Task: estimate the r2SCAN+D3(BJ) result for FrAgCu₂Se₂ (space group No. 12) (ε_biax = +2% in the (010) plane).
Answer: lowest optical phonon frequency at Γ (imaginary shown as negative) 40.96 cm-1, ε∞ (isotropic average) 4.865 and directionally averaged long-wavelength refractive index 2.206

Q: What does r²SCAN give for CsScS₂ (space group No. 194) (at 6 GPa)?
A: The lowest optical phonon frequency at Γ (imaginary shown as negative) is 58.54 cm-1, the ε∞ (isotropic average) is 5.653, the directionally averaged long-wavelength refractive index is 2.377 and the ne − no is -0.176.

Q: What does r2SCAN+D4 give for NaGaH₄ (space group No. 216)?
A: The lowest optical phonon frequency at Γ (imaginary shown as negative) is -421.5 cm-1, the ε∞ (isotropic average) is 2.997, the directionally averaged long-wavelength refractive index is 1.731 and the ne − no is 0.000.

Task: estimate the PBEsol result for CaCdHgF₆ (space group No. 44).
Answer: lowest optical phonon frequency at Γ (imaginary shown as negative) 79.32 cm-1, ε∞ (isotropic average) 2.947 and directionally averaged long-wavelength refractive index 1.717

Task: estimate the PET-OMat-S (machine-learned potential) result for CdZnSeTe (space group No. 160).
Answer: lowest optical phonon frequency at Γ (imaginary shown as negative) 35.96 cm-1, Tr(κL)/3 at 300 K 2.614 W/m-K, in-plane (⊥ c) lattice thermal conductivity at 300 K 2.493 W/m-K, κL,c(300 K) 2.857 W/m-K and Tr(κL)/3 at 300 K with zero isotopic mass variance 2.648 W/m-K

Task: estimate the r²SCAN result for FeNi₅ (space group No. 189).
Answer: lowest optical phonon frequency at Γ (imaginary shown as negative) 151.1 cm-1

Task: estimate the GFN1-xTB (tight binding) result for Pb₃CdTe₄ (space group No. 12).
Answer: lowest optical phonon frequency at Γ (imaginary shown as negative) 60.84 cm-1

Q: What does MACE-MPA-0 (machine-learned potential) give for V5MnNi4 (space group P4/mmm)?
A: The lowest optical phonon frequency at Γ (imaginary shown as negative) is 28.82 cm-1.

Task: estimate the r²SCAN result for stannite-type Cu₂CdSnSe₄ (+1.5% [001] uniaxial strain).
Answer: lowest optical phonon frequency at Γ (imaginary shown as negative) 48.74 cm-1

Task: estimate the MACE-MPA-0 (machine-learned potential) result for NbCu₂Al (space group No. 99).
Answer: lowest optical phonon frequency at Γ (imaginary shown as negative) 136.9 cm-1

Task: estimate the PBEsol result for Zr₂AuGa (space group No. 47).
Answer: lowest optical phonon frequency at Γ (imaginary shown as negative) 99.67 cm-1

Q: What does PET-OMAD-S (machine-learned potential) give for PdInAgCu (space group No. 99)?
A: The lowest optical phonon frequency at Γ (imaginary shown as negative) is 103.4 cm-1.